First-principles data

Ti₂CuH₂(100) surface [I4/mmm], 7.8 Å film / optB88-vdW (remark: doubtful: it includes the strain energy of another functional's geometry) / surface energy σ: 1.9 J m⁻²
Sr₃MnTiO₇ [I4mm] / r2SCAN+U shifted to the HSE06 gap / calculated absorption threshold measured from the band-gap energy: 0.35 eV / direct optical absorption onset E_onset at 10 μm⁻¹: 3.08 eV / linear absorption coefficient (direct transitions, 589 nm): 0.012 per μm / limiting efficiency of a 0.5-micrometre-thick solar cell based on the direct absorption spectrum: 13.2 %
lutetium tantalate [C2/m] / r2SCAN+D3(BJ)-ATM (remark: doubtful) / directionally averaged hole effective mass (harmonic mean): 5.666 m0
Ti₂Fe₂CoPtAl₂ [P-4m2] / DFT (r2SCAN) / maximum spin moment within an atomic sphere: 1.59 μB
Zr₂TaC₃ [Pnma] / DFT (r2SCAN) / DOS(EF): 0.23 per eV per atom
L21 Ru₂MnGa / DFT (r2SCAN) / lowest antisite pair formation energy: 1.01 eV
RbOH·H₂O [Cmc2₁], F atom occupying an O lattice site, site 4a at 0 0.16 0.49, in the growth that favours it most / r2SCAN with HSE06 band edges / formation energy (EF = Eg/2): 0.35 eV
C₁₂H₁₀B₂N₂O₂ [P2₁/c] / r2SCAN+rVV10 / electron effective mass along the b axis: 1.5 m0 / electron effective mass at 6° from the normal to the bc plane: 10 m0 / me* (6° from [001]): 15 m0